Calculated properties

[DFT-r2SCAN] Cu3PSe2S2 (Pmn2_1): rms displacement at 298 K (Se, a) = 0.101 Å, rms displacement at 298 K (Se, b) = 0.094 Å, rms displacement at 298 K (Se, c) = 0.088 Å, rms displacement at 298 K (S, a) = 0.091 Å, rms displacement at 298 K (S, b) = 0.094 Å, rms displacement at 298 K (S, c) = 0.092 Å
[r²SCAN+rVV10] C2H3K2O5P (P2_1/c): rms displacement at 298 K (K, a) = 0.143 Å, rms displacement at 298 K (K, b) = 0.150 Å, rms displacement at 298 K (K, c) = 0.124 Å, rms displacement at 298 K (H, a) = 0.162 Å, rms displacement at 298 K (H, b) = 0.173 Å, rms displacement at 298 K (H, c) = 0.184 Å
[r²SCAN+rVV10] α-manganese telluride: rms displacement at 298 K (Mn, c) = 0.120 Å, rms displacement at 298 K (Mn, perpendicular to c) = 0.125 Å, rms displacement at 298 K (Te, c) = 0.103 Å, rms displacement at 298 K (Te, perpendicular to c) = 0.099 Å
[DFT-r2SCAN] copper chromium disulfide (R3m): rms displacement at 298 K (Cu, c) = 0.079 Å, rms displacement at 298 K (Cu, perpendicular to c) = 0.148 Å, rms displacement at 298 K (Cr, c) = 0.073 Å, rms displacement at 298 K (Cr, perpendicular to c) = 0.074 Å, rms displacement at 298 K (S, c) = 0.078 Å, rms displacement at 298 K (S, perpendicular to c) = 0.078 Å
[DFT-r2SCAN] ScNi2Si3 (I4/mmm): rms displacement at 298 K (Sc, c) = 0.079 Å, rms displacement at 298 K (Sc, perpendicular to c) = 0.073 Å, rms displacement at 298 K (Ni, c) = 0.065 Å, rms displacement at 298 K (Ni, perpendicular to c) = 0.067 Å, rms displacement at 298 K (Si, c) = 0.066 Å, rms displacement at 298 K (Si, perpendicular to c) = 0.077 Å
[r²SCAN+U] MoBaF6 (P-1): rms displacement at 298 K (F, a) = 0.124 Å, rms displacement at 298 K (F, b) = 0.129 Å, rms displacement at 298 K (F, c) = 0.129 Å
[DFT-r2SCAN] AlGaCu2S4 (I-4): rms displacement at 298 K (S, c) = 0.088 Å, rms displacement at 298 K (S, perpendicular to c) = 0.087 Å
[r²SCAN+U] defect pyrochlore Fe2RbF6: rms displacement at 298 K (F, a) = 0.135 Å, rms displacement at 298 K (F, b) = 0.129 Å, rms displacement at 298 K (F, c) = 0.127 Å
[DFT-r2SCAN] WHoB4 (Pbam): rms displacement at 298 K (Ho, a) = 0.052 Å, rms displacement at 298 K (Ho, b) = 0.052 Å, rms displacement at 298 K (Ho, c) = 0.050 Å, rms displacement at 298 K (W, a) = 0.041 Å, rms displacement at 298 K (W, b) = 0.041 Å, rms displacement at 298 K (W, c) = 0.041 Å
[r²SCAN+rVV10] LiSb2F7 (Pnma): rms displacement at 298 K (Li, a) = 0.138 Å, rms displacement at 298 K (Li, b) = 0.120 Å, rms displacement at 298 K (Li, c) = 0.134 Å, rms displacement at 298 K (Sb, a) = 0.109 Å, rms displacement at 298 K (Sb, b) = 0.097 Å, rms displacement at 298 K (Sb, c) = 0.111 Å
[r²SCAN+U] α-nickel(II) pyrophosphate: rms displacement at 298 K (O, a) = 0.084 Å, rms displacement at 298 K (O, b) = 0.081 Å, rms displacement at 298 K (O, c) = 0.089 Å
[DFT-r2SCAN] AgVAsO6 (C2/c): rms displacement at 298 K (As, a) = 0.065 Å, rms displacement at 298 K (As, b) = 0.071 Å, rms displacement at 298 K (As, c) = 0.084 Å, rms displacement at 298 K (O, a) = 0.080 Å, rms displacement at 298 K (O, b) = 0.083 Å, rms displacement at 298 K (O, c) = 0.088 Å
[r²SCAN+rVV10] MgCaSrSbAs (Cmc2_1): rms displacement at 298 K (Sr, a) = 0.110 Å, rms displacement at 298 K (Sr, b) = 0.098 Å, rms displacement at 298 K (Sr, c) = 0.120 Å, rms displacement at 298 K (Ca, a) = 0.105 Å, rms displacement at 298 K (Ca, b) = 0.107 Å, rms displacement at 298 K (Ca, c) = 0.091 Å
[DFT-r2SCAN] AlPt2Ti2Sb (I-42d): rms displacement at 298 K (Ti, c) = 0.065 Å, rms displacement at 298 K (Ti, perpendicular to c) = 0.066 Å, rms displacement at 298 K (Pt, c) = 0.064 Å, rms displacement at 298 K (Pt, perpendicular to c) = 0.064 Å, rms displacement at 298 K (Al, c) = 0.072 Å, rms displacement at 298 K (Al, perpendicular to c) = 0.074 Å
[DFT-r2SCAN] Sr3Ge2O7 (I4/mmm): rms displacement at 298 K (Sr, c) = 0.064 Å, rms displacement at 298 K (Sr, perpendicular to c) = 0.071 Å, rms displacement at 298 K (Ge, c) = 0.054 Å, rms displacement at 298 K (Ge, perpendicular to c) = 0.052 Å, rms displacement at 298 K (O, c) = 0.078 Å, rms displacement at 298 K (O, perpendicular to c) = 0.079 Å
[DFT-r2SCAN] BiFeSe (Pbca): rms displacement at 298 K (Bi, a) = 0.096 Å, rms displacement at 298 K (Bi, b) = 0.100 Å, rms displacement at 298 K (Bi, c) = 0.101 Å, rms displacement at 298 K (Fe, a) = 0.098 Å, rms displacement at 298 K (Fe, b) = 0.098 Å, rms displacement at 298 K (Fe, c) = 0.102 Å
[r²SCAN+U] chromium jarosite (KCr3S2O14H6): rms displacement at 298 K (K, c) = 0.090 Å, rms displacement at 298 K (K, perpendicular to c) = 0.128 Å, rms displacement at 298 K (Cr, c) = 0.077 Å, rms displacement at 298 K (Cr, perpendicular to c) = 0.066 Å, rms displacement at 298 K (H, c) = 0.179 Å, rms displacement at 298 K (H, perpendicular to c) = 0.138 Å
[r²SCAN+U] CoMnCrO4 (P4122): rms displacement at 298 K (O, c) = 0.069 Å, rms displacement at 298 K (O, perpendicular to c) = 0.069 Å
[DFT-r2SCAN] CuSmCaO3Cl (P4/nmm): rms displacement at 298 K (Ca, c) = 0.102 Å, rms displacement at 298 K (Ca, perpendicular to c) = 0.088 Å, rms displacement at 298 K (Sm, c) = 0.090 Å, rms displacement at 298 K (Sm, perpendicular to c) = 0.071 Å, rms displacement at 298 K (Cu, c) = 0.093 Å, rms displacement at 298 K (Cu, perpendicular to c) = 0.060 Å
[DFT-r2SCAN] OsPS (P2_1/c): rms displacement at 298 K (Os, a) = 0.043 Å, rms displacement at 298 K (Os, b) = 0.043 Å, rms displacement at 298 K (Os, c) = 0.043 Å, rms displacement at 298 K (P, a) = 0.055 Å, rms displacement at 298 K (P, b) = 0.054 Å, rms displacement at 298 K (P, c) = 0.055 Å
[DFT-r2SCAN] WMg2CaN4 (Pmn2_1): rms displacement at 298 K (W, a) = 0.056 Å, rms displacement at 298 K (W, b) = 0.060 Å, rms displacement at 298 K (W, c) = 0.063 Å, rms displacement at 298 K (N, a) = 0.077 Å, rms displacement at 298 K (N, b) = 0.081 Å, rms displacement at 298 K (N, c) = 0.086 Å
[r²SCAN+rVV10] InCd2AgS4 (Cm): rms displacement at 298 K (In, a) = 0.128 Å, rms displacement at 298 K (In, b) = 0.127 Å, rms displacement at 298 K (In, c) = 0.147 Å, rms displacement at 298 K (S, a) = 0.145 Å, rms displacement at 298 K (S, b) = 0.140 Å, rms displacement at 298 K (S, c) = 0.145 Å
[r²SCAN+U] NaNi(SO4)F·2H2O (P2_1/m): rms displacement at 298 K (O, a) = 0.115 Å, rms displacement at 298 K (O, b) = 0.127 Å, rms displacement at 298 K (O, c) = 0.115 Å, rms displacement at 298 K (F, a) = 0.109 Å, rms displacement at 298 K (F, b) = 0.084 Å, rms displacement at 298 K (F, c) = 0.122 Å
[r²SCAN+rVV10] LaY2ScSe6 (R3): rms displacement at 298 K (La, c) = 0.119 Å, rms displacement at 298 K (La, perpendicular to c) = 0.111 Å, rms displacement at 298 K (Y, c) = 0.107 Å, rms displacement at 298 K (Y, perpendicular to c) = 0.101 Å, rms displacement at 298 K (Sc, c) = 0.107 Å, rms displacement at 298 K (Sc, perpendicular to c) = 0.103 Å